Simulation summary

| Crystal | Space group | Theory | Result |
|---|---|---|---|
| HfTiC2 | R-3m | r2SCAN meta-GGA | elongation of the Wulff polyhedron 1; particle flatness (Wulff model) 1; percentage area of the main crystallographic form in the equilibrium habit 100 %; mean surface energy of the equilibrium morphology 1.772 J m⁻²; ΔEf (5 nm particle) -0.800 eV atom⁻¹; Wulff shape sphericity Ψ 0.81 |
| SrMgCuGe₂ | I4̄m2, #119 | r2SCAN meta-GGA | mean Bader basin volume V_Bader of Sr 18.9 Å3; mean Bader basin volume V_Bader of Mg 6.5 Å3; mean Bader basin volume V_Bader of Cu 18.9 Å3; mean Bader basin volume V_Bader of Ge 29.3 Å3 |
| Co₃PtAl₄ | P4/mmm, #123 | r2SCAN meta-GGA | 3d-projected local density of states at the Fermi level per eV per cobalt atom 0.30; 5d-projected local density of states at the Fermi level per eV per platinum atom 0.099; 3p-projected local density of states at the Fermi level per eV per aluminum atom 0.12 |
| Ti₂NbSi | P4₂/n, #86 | r2SCAN meta-GGA | magnetic moment 0.00 μB per atom |